DFT results

With r2SCAN meta-GGA, we obtain for orthorhombic La2ZnAl3 (Fmmm) a La 5d orbital occupancy per atom of 2.4, a La 5d-band center vs. EF (occupied states) of -1.70 eV, a La 4f orbital occupancy per atom of 0.1, a La 4f-band center vs. EF (occupied states) of -1.36 eV, a Zn 3d orbital occupancy per atom of 9.9 and a Zn 3d-band center vs. EF (occupied states) of -7.28 eV.
Calculations on orthorhombic La5NiSn2 (Pbam) with r2SCAN meta-GGA yield a Sn 5s orbital occupancy per atom of 1.4, a Sn 5s-band center vs. EF (occupied states) of -6.89 eV, a Sn 5p orbital occupancy per atom of 3.0 and a Sn 5p-band center vs. EF (occupied states) of -1.52 eV.
With r2SCAN+rVV10, we obtain for triclinic C7H14NNaO9P2 (P-1) a N 2p orbital occupancy per atom of 3.5, an occupied N 2p band center relative to the valence band maximum of -6.23 eV, a H 1s orbital occupancy per atom of 0.5 and an occupied H 1s band center relative to the valence band maximum of -6.10 eV.
With r2SCAN meta-GGA, we obtain for orthorhombic Tl2Ba2O5 (Pnma) a Tl 6s orbital occupancy per atom of 0.9, an occupied Tl 6s band center relative to the valence band maximum of -5.66 eV, a Tl 6p orbital occupancy per atom of 0.8, an occupied Tl 6p band center relative to the valence band maximum of -3.12 eV, a Ba 5p orbital occupancy per atom of 5.9 and an occupied Ba 5p band center relative to the valence band maximum of -11.34 eV.
Calculations on ScHf2Rh (Immm) with r2SCAN meta-GGA yield a Sc 3d orbital occupancy per atom of 1.7, a Sc 3d-band center vs. EF (occupied states) of -1.89 eV, a Hf 5d orbital occupancy per atom of 3.1, a Hf 5d-band center vs. EF (occupied states) of -2.04 eV, a Rh 4d orbital occupancy per atom of 8.3 and a Rh 4d-band center vs. EF (occupied states) of -3.25 eV.
With r2SCAN+rVV10, we obtain for C3H9Li2NO7S (P-1) a C 2p orbital occupancy per atom of 2.6, an occupied C 2p band center relative to the valence band maximum of -4.63 eV, an O 2p orbital occupancy per atom of 4.9, an occupied O 2p band center relative to the valence band maximum of -2.56 eV, a N 2p orbital occupancy per atom of 4.0 and an occupied N 2p band center relative to the valence band maximum of -6.93 eV.
Calculations on monoclinic Y6IrSe5 (C2/m) with r2SCAN meta-GGA yield an Y 4d orbital occupancy per atom of 2.1, an Ir 5d orbital occupancy per atom of 7.9, an Ir 5d-band center vs. EF (occupied states) of -2.78 eV, a Se 4p orbital occupancy per atom of 4.7 and a Se 4p-band center vs. EF (occupied states) of -4.59 eV.
Calculations on tetragonal CrPt4CuGa2 (P4/mmm) with r2SCAN meta-GGA yield a Cr 3d orbital occupancy per atom of 4.9, a Cr 3d-band center vs. EF (occupied states) of -2.01 eV, a Pt 5d orbital occupancy per atom of 9.0, a Pt 5d-band center vs. EF (occupied states) of -3.82 eV, a Cu 3d orbital occupancy per atom of 9.7 and a Cu 3d-band center vs. EF (occupied states) of -2.63 eV.
Calculations on YbAuGaAl2 (I4mm) with r2SCAN meta-GGA yield an Yb 5d orbital occupancy per atom of 1.8, an Yb 5d-band center vs. EF (occupied states) of -3.50 eV, an Yb 4f orbital occupancy per atom of 13.7, an Yb 4f-band center vs. EF (occupied states) of -0.29 eV, an Au 5d orbital occupancy per atom of 9.5 and an Au 5d-band center vs. EF (occupied states) of -5.80 eV.
Calculations on monoclinic BaPu(PO4)2 (C2/m) with r2SCAN+U yield a Ba 5p orbital occupancy per atom of 6.0, an occupied Ba 5p band center relative to the valence band maximum of -10.31 eV, a Pu 6d orbital occupancy per atom of 1.3, an occupied Pu 6d band center relative to the valence band maximum of -4.10 eV, a Pu 5f orbital occupancy per atom of 4.7 and an occupied Pu 5f band center relative to the valence band maximum of -1.46 eV.
With r2SCAN+rVV10, we obtain for C18H15BrF3NO (P1) a N 2p orbital occupancy per atom of 3.7, an occupied N 2p band center relative to the valence band maximum of -5.91 eV, a Br 4p orbital occupancy per atom of 5.0, an occupied Br 4p band center relative to the valence band maximum of -2.44 eV, a F 2p orbital occupancy per atom of 5.2 and an occupied F 2p band center relative to the valence band maximum of -6.19 eV.
With r2SCAN+rVV10, we obtain for trigonal RbNaTiBr6 (P312) a Rb 4p orbital occupancy per atom of 6.0, an occupied Rb 4p band center relative to the valence band maximum of -9.08 eV, a Ti 3d orbital occupancy per atom of 2.5, a Br 4p orbital occupancy per atom of 5.5 and an occupied Br 4p band center relative to the valence band maximum of -1.26 eV.
With r2SCAN meta-GGA, we obtain for tetragonal LaAuAl3 (I4mm) a La 5d orbital occupancy per atom of 2.3, a La 5d-band center vs. EF (occupied states) of -2.19 eV, a La 4f orbital occupancy per atom of 0.2, a La 4f-band center vs. EF (occupied states) of -1.64 eV, an Au 5d orbital occupancy per atom of 9.5 and an Au 5d-band center vs. EF (occupied states) of -5.72 eV.
With r2SCAN meta-GGA, we obtain for tetragonal ScCo4Ge2 (P42/mnm) a Sc 3d orbital occupancy per atom of 2.0, a Sc 3d-band center vs. EF (occupied states) of -2.23 eV, a Co 3d orbital occupancy per atom of 7.8, a Co 3d-band center vs. EF (occupied states) of -2.59 eV, a Ge 4s orbital occupancy per atom of 1.4 and a Ge 4s-band center vs. EF (occupied states) of -9.71 eV.
Calculations on triclinic C10H10FNO3S (P-1) with r2SCAN+rVV10 yield a C 2p orbital occupancy per atom of 2.7, an occupied C 2p band center relative to the valence band maximum of -5.32 eV, a H 1s orbital occupancy per atom of 0.6, an occupied H 1s band center relative to the valence band maximum of -5.79 eV, an O 2p orbital occupancy per atom of 4.7 and an occupied O 2p band center relative to the valence band maximum of -3.59 eV.
Calculations on PbS3O10 (Pbcn) with r2SCAN meta-GGA yield a Pb 6s orbital occupancy per atom of 1.9, an occupied Pb 6s band center relative to the valence band maximum of -4.52 eV, a Pb 6p orbital occupancy per atom of 0.7, an occupied Pb 6p band center relative to the valence band maximum of -4.92 eV, a S 3p orbital occupancy per atom of 1.4 and an occupied S 3p band center relative to the valence band maximum of -6.45 eV.
Calculations on rhombohedral Ra4CeMn3O12 (R-3m) with r2SCAN+U yield a Ce 5d orbital occupancy per atom of 1.7, an occupied Ce 5d band center relative to the valence band maximum of -2.70 eV, a Ce 4f orbital occupancy per atom of 0.9, an occupied Ce 4f band center relative to the valence band maximum of -1.36 eV, a Mn 3d orbital occupancy per atom of 4.8 and an occupied Mn 3d band center relative to the valence band maximum of -3.43 eV.
Calculations on Tl2CuCo3F12 (P1) with r2SCAN+U yield a Co 3d orbital occupancy per atom of 6.8, an occupied Co 3d band center relative to the valence band maximum of -4.63 eV, a F 2p orbital occupancy per atom of 5.7 and an occupied F 2p band center relative to the valence band maximum of -4.12 eV.
Calculations on C12H14N2O2S2 (P-1) with r2SCAN+rVV10 yield a N 2p orbital occupancy per atom of 3.7, an occupied N 2p band center relative to the valence band maximum of -6.16 eV, a S 3p orbital occupancy per atom of 4.1 and an occupied S 3p band center relative to the valence band maximum of -2.08 eV.
With r2SCAN meta-GGA, we obtain for PdAu15 (P-6m2) a Pd 4d orbital occupancy per atom of 9.5, a Pd 4d-band center vs. EF (occupied states) of -2.04 eV, an Au 5d orbital occupancy per atom of 9.8 and an Au 5d-band center vs. EF (occupied states) of -4.18 eV.
With r2SCAN+U, we obtain for triclinic CoSb3(PO4)6 (P1) a P 3p orbital occupancy per atom of 1.1, an occupied P 3p band center relative to the valence band maximum of -5.39 eV, an O 2p orbital occupancy per atom of 5.1 and an occupied O 2p band center relative to the valence band maximum of -3.04 eV.
With r2SCAN meta-GGA, we obtain for orthorhombic ScHf2Ni4Si4 (Immm) a Si 3p orbital occupancy per atom of 3.1 and a Si 3p-band center vs. EF (occupied states) of -3.75 eV.
Calculations on monoclinic NH4VP2O7 (P21/c) with r2SCAN+U yield a P 3p orbital occupancy per atom of 1.1, an occupied P 3p band center relative to the valence band maximum of -6.83 eV, an O 2p orbital occupancy per atom of 5.0 and an occupied O 2p band center relative to the valence band maximum of -4.51 eV.
With r2SCAN meta-GGA, we obtain for tetragonal SrZn3Al (I4mm) a Zn 3d orbital occupancy per atom of 10, a Zn 3d-band center vs. EF (occupied states) of -7.37 eV, an Al 3p orbital occupancy per atom of 3.4 and an Al 3p-band center vs. EF (occupied states) of -2.18 eV.
Calculations on Cu2HfTeS2 (C2/m) with r2SCAN meta-GGA yield a Cu 3d orbital occupancy per atom of 9.7, an occupied Cu 3d band center relative to the valence band maximum of -2.97 eV, a Hf 5d orbital occupancy per atom of 2.9, a Te 5s orbital occupancy per atom of 1.7, an occupied Te 5s band center relative to the valence band maximum of -12.20 eV and a Te 5p orbital occupancy per atom of 4.6.
Calculations on orthorhombic Ba2AgRuO6 (Pmmn) with r2SCAN meta-GGA yield an Ag 4d orbital occupancy per atom of 9.5, an Ag 4d-band center vs. EF (occupied states) of -3.16 eV, a Ba 5p orbital occupancy per atom of 5.9, a Ba 5p-band center vs. EF (occupied states) of -11.37 eV, a Ru 4d orbital occupancy per atom of 5.4 and a Ru 4d-band center vs. EF (occupied states) of -5.03 eV.
Calculations on monoclinic VSbO5 (C2/c) with r2SCAN meta-GGA yield a V 3d orbital occupancy per atom of 2.9, an occupied V 3d band center relative to the valence band maximum of -3.38 eV, a Sb 5s orbital occupancy per atom of 0.6, an occupied Sb 5s band center relative to the valence band maximum of -8.12 eV, a Sb 5p orbital occupancy per atom of 1.0 and an occupied Sb 5p band center relative to the valence band maximum of -4.80 eV.
Calculations on Ca2Ag2Ga3 (C2/m) with r2SCAN meta-GGA yield an Ag 4d orbital occupancy per atom of 9.8, an Ag 4d-band center vs. EF (occupied states) of -5.33 eV, a Ga 4s orbital occupancy per atom of 1.3, a Ga 4s-band center vs. EF (occupied states) of -6.42 eV, a Ga 4p orbital occupancy per atom of 2.7 and a Ga 4p-band center vs. EF (occupied states) of -2.67 eV.
Calculations on monoclinic LuAg(CO3)2 (C2/c) with r2SCAN meta-GGA yield an Ag 4d orbital occupancy per atom of 9.9, an occupied Ag 4d band center relative to the valence band maximum of -1.52 eV, a Lu 5d orbital occupancy per atom of 1.2, an occupied Lu 5d band center relative to the valence band maximum of -4.90 eV, a Lu 4f orbital occupancy per atom of 14 and an occupied Lu 4f band center relative to the valence band maximum of -2.75 eV.
Calculations on triclinic V3Pd6Pt2 (P-1) with r2SCAN meta-GGA yield a V 3d orbital occupancy per atom of 3.7, a V 3d-band center vs. EF (occupied states) of -1.87 eV, a Pd 4d orbital occupancy per atom of 9.3, a Pd 4d-band center vs. EF (occupied states) of -3.18 eV, a Pt 5d orbital occupancy per atom of 9.0 and a Pt 5d-band center vs. EF (occupied states) of -3.61 eV.
With r2SCAN+U, we obtain for Ni7(TeO3)6Cl2 (R-3) a Cl 3p orbital occupancy per atom of 5.6, an occupied Cl 3p band center relative to the valence band maximum of -2.93 eV, an O 2p orbital occupancy per atom of 5.1 and an occupied O 2p band center relative to the valence band maximum of -3.03 eV.
With r2SCAN meta-GGA, we obtain for orthorhombic Nb2VGe6 (C222) a Ge 4p orbital occupancy per atom of 2.6 and a Ge 4p-band center vs. EF (occupied states) of -4.09 eV.